Calculated properties

We ran DFT (r2SCAN) on the (001) surface of MgP4 (P21/c) (ending in half a plane of P over 2 P) and found that its vacuum work function is 5.43 eV. When the (01-12) surface of Ta7Fe6 (R-3m) (ending in Ta over Fe) is calculated with DFT (r2SCAN), the vacuum work function is 4.26 eV. When the (10-14) trigonal Sc2Hf3N4 surface (P-3m1, no. 164) is calculated with DFT (r2SCAN), the vacuum work function is 2.49 eV. We ran DFT (r2SCAN) on the (0001) hexagonal Ca3Mg3In2Ga surface (P-62m, no. 189) (top layer Mg3In2, then Ca3Ga) and found that its vacuum work function is 3.70 eV. When the (1 3 0) orthorhombic YSc2O4 surface (Cmcm, no. 63) is calculated with r2SCAN+rVV10, the vacuum work function is 2.74 eV. We ran DFT (r2SCAN) on the (1 1 0) tetragonal ScNb4C4 surface (I4/m, no. 87) (top layer half a layer of Sc, then NbC) and found that its vacuum work function is 2.98 eV. When the (1 0 1) orthorhombic Mg2Pd6P surface (Immm, no. 71) is calculated with DFT (r2SCAN), the vacuum work function is 4.83 eV. We ran OFR2 on the (11-20) surface of In2AlN3 (P-3m1) (9.4 Å film) and found that its vacuum work function is 4.50 eV. When the (101) surface of MgSc4Al5 (P4/mmm) (9.3 Å film) is calculated with DFT-LDA, the vacuum work function is 3.73 eV. When the (111) surface of La6Mg23C (Fm-3m) (ending in 3 Mg over Mg) is calculated with DFT (r2SCAN), the vacuum work function is 3.66 eV. When the (3 2 1) tetragonal W4Mo surface (I4/m, no. 87) is calculated with DFT (r2SCAN), the vacuum work function is 4.17 eV. We ran DFT-LDA on the (1 1 0) tetragonal HfMoN surface (P4/nmm, no. 129) (9.0 Å film) and found that its vacuum work function is 3.97 eV.